formula, space group, functional, result
Sb2Ga2STe4Se, Cm, r²SCAN+D3(BJ), unit-cell volume 559.0 Å³; number of formula units Z 2
MoNiAl2, Fm-3m, PBEsol, unit-cell volume (Z = 4) 213.2 Å³
δ-MoN, P6_3mc, PBEsol, unit-cell volume 157.5 Å³; number of atoms in the cell 16; volume per atom 9.845 Å³
GaAl4B3P8, Cm, PBEsol, unit-cell volume (Z = 2) 539.7 Å³
BaCaPa2O7, I-4m2, r²SCAN, unit-cell volume (22 atoms) 388.1 Å³; volume per atom 17.64 Å³
MgCd2Se3, I-4m2, PBE, unit-cell volume 345.7 Å³; number of atoms in the cell 12
In2CS, R3m, SevenNet-l3i5+D3(BJ) (machine-learned potential), "unit-cell volume (hexagonal axes, Z = 3) 248.2 Å³"
AgZn3SbO6, R-3c, PBEsol, unit-cell volume (hexagonal axes) 813.2 Å³; number of atoms in the cell 66; volume per atom 12.32 Å³
ThI3F, C2/m, r²SCAN+rVV10, unit-cell volume 753.8 Å³; number of formula units Z 4; volume per atom 37.69 Å³
CsTlBeBr4, P2_1/m, r²SCAN+rVV10, unit-cell volume 447.2 Å³; number of formula units Z 2; volume per atom 31.94 Å³
CoMnSiO4, Pnma, r²SCAN+U, unit-cell volume (28 atoms) 312.5 Å³
La4GaSb, C2/c, BLYP, unit-cell volume (Z = 4) 829.5 Å³; volume per atom 34.56 Å³